orthorhombic Zr3Co4Ge4 in #71 by PET-OMat-S (machine-learned potential) => unit cell volume (22 atoms) 331.2 Å³
La3CuO2S3 in Pnma by DFT-LDA => unit cell volume (36 atoms) 652.3 Å³
L10 PdPt by MACE-MPA-0 (machine-learned potential) => unit cell volume (Z = 1) 30.88 Å³
monoclinic SnTaNbTe6 in #8 by r2SCAN+rVV10 => unit cell volume 523.4 Å³, number of formula units Z 2, volume per atom 29.08 Å³
trigonal Co3Cu4Pt in #156 by MACE-MPA-0 (machine-learned potential) => unit cell volume 98.34 Å³, number of formula units Z 1
O3-lithium cobaltate by r2SCAN+U => unit cell volume (hexagonal axes, Z = 3) 95.52 Å³, volume per atom 7.960 Å³
hexagonal TiZnGe in #187 by SevenNet-l3i5 (machine-learned potential) => unit cell volume (3 atoms) 47.95 Å³
trigonal InGaSeTe in #156 by HSE06+D3 => unit cell volume 122.0 Å³, number of atoms in the cell 4, volume per atom 30.50 Å³
Pd2CuAu in P3m1 by optB88-vdW => unit cell volume (4 atoms) 61.06 Å³, volume per atom 15.27 Å³
cubic cesium lead tribromide in #221 by GGA-PBEsol => unit cell volume 203.2 Å³, number of formula units Z 1
hexagonal molybdenum dinitride (MoN2) in #187 by r²SCAN => unit cell volume (Z = 1) 28.45 Å³
ReO3-type molybdic oxide in #221 by r2SCAN+SOC => unit cell volume (Z = 1) 54.42 Å³, volume per atom 13.60 Å³
tetragonal InScN2 in #122 by GGA-PBEsol => unit cell volume 237.5 Å³, number of formula units Z 4
cubic Rh3Al in #221 by vdW-DF2 => unit cell volume (4 atoms) 61.19 Å³
rhombohedral FeNiO3 in #148 by r²SCAN => unit cell volume (hexagonal axes) 283.4 Å³, number of formula units Z 6, volume per atom 9.445 Å³
tetragonal Zn8SnS8Cl4 in #111 by r2SCAN+rVV10 => unit cell volume (21 atoms) 451.7 Å³
MgAlVO4 in Cmcm by r²SCAN => unit cell volume 294.3 Å³, number of formula units Z 4
orthorhombic CdSb2 in #33 by vdW-DF-C09 => unit cell volume (12 atoms) 420.7 Å³
triclinic Sr3Sn2Se5 in #1 by r2SCAN+rVV10 => unit cell volume 593.8 Å³, number of formula units Z 2, volume per atom 29.69 Å³
tetragonal MoSiC2 in #115 by GGA-PBEsol => unit cell volume (Z = 1) 46.37 Å³
hexagonal WMoS2Te2 in #187 by DFT-LDA => unit cell volume 120.4 Å³, number of atoms in the cell 6
rhombohedral In4P3Sb in #160 by PET-OMat-S (machine-learned potential) => unit cell volume (hexagonal axes) 690.5 Å³, number of formula units Z 3
monoclinic Ga3Al2InSb6 in #8 by PET-OMat-S (machine-learned potential) => unit cell volume (24 atoms) 596.8 Å³, volume per atom 24.86 Å³
orthorhombic Sr2FeO3H in #71 by SevenNet-l3i5 (machine-learned potential) => unit cell volume 188.6 Å³, number of atoms in the cell 14, volume per atom 13.47 Å³